Calculated properties

SnAg3Ba(100) surface (space group I4mm, tetragonal), 7.4 Å film
functional: PET-MAD-S 1.6 (machine-learned potential)
E_surf: 0.70 J m-2

C10H8CoN2S2(11-1) surface (space group C2/c, monoclinic), H (out of CoH) termination above C, N, H (out of CH), C, half a layer of C, H, C (out of CH), C, C4H4S2, CN, H, Co (out of CoH) and CoH
functional: r²SCAN+rVV10
E_surf: 0.41 J m-2